{"compound": "Sc2Ni3Ru", "space_group": "R-3m", "system": "99Ru Mössbauer spectrum", "method": "r2SCAN meta-GGA", "isomer shift against Ru metal (Ru) [mm/s]": 0.18, "quadrupole coupling (Ru) [mm/s]": -0.58, "field gradient Vzz (Ru) [×10²¹ V/m²]": -7.51, "field gradient's asymmetry (Ru)": 0.00}
{"compound": "Al3RuNb12", "space_group": "Pmmm", "system": "99Ru Mössbauer resonance", "method": "r2SCAN meta-GGA", "isomer shift against Ru metal (Ru) [mm/s]": 0.17, "quadrupole coupling (Ru) [mm/s]": 0.05, "field gradient Vzz (Ru) [×10²¹ V/m²]": 0.67, "field gradient's asymmetry (Ru)": 0.95}
{"compound": "RuErBa2O6", "space_group": "Fm-3m", "system": "99Ru Mössbauer resonance", "method": "r2SCAN meta-GGA", "isomer shift against Ru metal (Ru) [mm/s]": 0.08, "quadrupole coupling (Ru) [mm/s]": 0.00}
{"compound": "Pt3Ru2V3", "space_group": "Immm", "system": "99Ru Mössbauer resonance", "method": "r2SCAN meta-GGA", "isomer shift against Ru metal (Ru) [mm/s]": -0.03, "quadrupole coupling (Ru) [mm/s]": -0.10, "field gradient Vzz (Ru) [×10²¹ V/m²]": -1.33, "field gradient's asymmetry (Ru)": 0.10}
{"compound": "GaIrRuSc", "space_group": "F-43m", "system": "99Ru Mössbauer resonance", "method": "r2SCAN meta-GGA", "isomer shift against Ru metal (Ru) [mm/s]": -0.55, "quadrupole coupling (Ru) [mm/s]": 0.00}
{"compound": "Ru2WMg", "space_group": "Fm-3m", "system": "99Ru Mössbauer resonance", "method": "r2SCAN meta-GGA", "isomer shift against Ru metal (Ru) [mm/s]": -0.14, "quadrupole coupling (Ru) [mm/s]": 0.00}
{"compound": "RuSc2Ge", "space_group": "P4/mmm", "system": "99Ru Mössbauer resonance", "method": "r2SCAN meta-GGA", "isomer shift against Ru metal (Ru) [mm/s]": -0.13, "quadrupole coupling (Ru) [mm/s]": 0.49, "field gradient Vzz (Ru) [×10²¹ V/m²]": 6.33, "field gradient's asymmetry (Ru)": 0.00}
{"compound": "Ba3SmRu2O9", "space_group": "P63/mmc", "system": "99Ru Mössbauer spectrum", "method": "r2SCAN meta-GGA", "isomer shift against Ru metal (Ru) [mm/s]": -0.06, "quadrupole coupling (Ru) [mm/s]": -0.76, "field gradient Vzz (Ru) [×10²¹ V/m²]": -9.86, "field gradient's asymmetry (Ru)": 0.08}